Computed values

When tetragonal Cu1 Ge2 Se4 (P4̄2m, tetragonal) is calculated with r2SCAN+rVV10, the optical dielectric constant (real part, 633 nm) is 6.2 and the imaginary part of the dielectric constant at a wavelength of 633 nm is 5.3.
We ran r2SCAN on rhombohedral Co2 Fe1 La1 (R3̄m, rhombohedral) and found that its optical dielectric constant (real part, 633 nm) is -0.24 and its imaginary part of the dielectric constant at a wavelength of 633 nm is 22.
We ran r2SCAN on cubic Ir1 Ta3 (Pm3̄n, cubic) and found that its optical dielectric constant (real part, 633 nm) is 7.0 and its imaginary part of the dielectric constant at a wavelength of 633 nm is 36.
We ran r2SCAN on orthorhombic Si1 Y2 Zn3 (Pmm2, orthorhombic) and found that its optical dielectric constant (real part, 633 nm) is -4.2 and its imaginary part of the dielectric constant at a wavelength of 633 nm is 11.
We ran r2SCAN on tetragonal Hf1 In1 Nb2 (P4/mmm, tetragonal) and found that its optical dielectric constant (real part, 633 nm) is 0.59 and its imaginary part of the dielectric constant at a wavelength of 633 nm is 24.
We ran r2SCAN on NbPd6Au2 (P42/mnm) and found that its optical dielectric constant (real part, 633 nm) is -0.54 and its imaginary part of the dielectric constant at a wavelength of 633 nm is 33.
When monoclinic Au1 Pd5 Zr6 (C2/m, monoclinic) is calculated with r2SCAN, the optical dielectric constant (real part, 633 nm) is -8.1 and the imaginary part of the dielectric constant at a wavelength of 633 nm is 12.
When triclinic Mg5 Zr1 (P1̄, triclinic) is calculated with r2SCAN, the optical dielectric constant (real part, 633 nm) is -9.3 and the imaginary part of the dielectric constant at a wavelength of 633 nm is 23.